1. C49 hafnium disilicide, point defect S(i): r²SCAN change in total magnetic moment of the cell on adding one S atom 0.00 μ_B
2. Ta2C (R-3m): r²SCAN N(E) within ~0.2 eV of EF 0.580 states/eV per atom, Fermi velocity averaged over the Fermi surface 3.832 10⁵ m/s, ħω_p,ab 4.330 eV, ρ0λ averaged over transport directions 11.21 10⁻¹⁶ Ω m², in-plane ρλ product 11.88 10⁻¹⁶ Ω m²
3. InPTe4 (P-42c): r2SCAN+rVV10 effective mass of conduction electrons within the a–b plane 0.58 m_0, c-axis electron effective mass 0.42 m_0
4. tetragonal YPd14Bi (P4/mmm, tetragonal): r²SCAN ⟨V_Bader⟩(Y) 12.8 Å³, ⟨V_Bader⟩(Pd) 16.1 Å³, ⟨V_Bader⟩(Bi) 18.1 Å³